Computed values

compound & space group & case & functional & remark & result \\
\hline
GaInCu2S4 & I-4, no. 82 & conduction-band electrons & r²SCAN + SOC & The undoped crystal's own electrons and holes change the coefficient by 10 μV/K or more up to 10¹⁸ per cm³ at 900 K, and the second set's often at heavier doping and lower temperature too. Those values hang on the gap, and on giving electrons and holes the same relaxation time. r2SCAN usually makes a gap too narrow. HSE06 gives these bands a gap of 1.67 eV & thermopower at 900 K for a doping level of 1e+18 cm⁻³ -363 μV K⁻¹; thermopower at 900 K for a doping level of 1e+19 cm⁻³ -214 μV K⁻¹; thermopower at 900 K for a doping level of 1e+20 cm⁻³ -82 μV K⁻¹ \\
Ag3MgY2 & P-3m1, no. 164 & - & r²SCAN & - & imaginary part of the dielectric constant due to interband transitions at 3 eV 7.6; imaginary part of the dielectric constant due to interband transitions at 5 eV 5.4 \\
AuF2 & Cmce, no. 64 & uniaxial [001] strain of +2% & vdW-DF2 & doubtful: the differences between the cells may be largely numerical noise or rounding & minimum optical phonon frequency ω_min at the Γ point (imaginary modes negative) 49.34 1/cm \\
NaTbS2 & R-3m & electrons & HSE06 & - & (PF/τ)_max (300 K) 12 ×10¹⁰ W/(m K² s); (PF/τ)_max (600 K) 33 ×10¹⁰ W/(m K² s); (PF/τ)_max (900 K) 60 ×10¹⁰ W/(m K² s) \\
KGaZrCl6 & P42nm & - & HSE06 & - & calculated electronic band gap 3.6 eV \\
α-Al2SrO4 & - & hydrogen at an interstitial site & DD-RSH-CAM & - & charge-state transition level (-/+) referenced to the VBM 5.89 eV; charge-state transition level (-/+) under the CBM 2.40 eV \\
FeMgLi2F6 & P1, no. 1 & - & r²SCAN+U & - & average Bader volume per Li atom 3.0 Å^3; average Bader volume per Mg atom 4.5 Å^3; average Bader volume per Fe atom 9.6 Å^3; average Bader volume per F atom 13.8 Å^3 \\
Ruddlesden-Popper ZrBa2O4 & - & hydrogen at an interstitial site & the study of a defect (r²SCAN, against HSE06's band edges) & - & defect formation energy for a midgap Fermi level, minimized over the allowed atomic chemical potentials 0.57 eV \\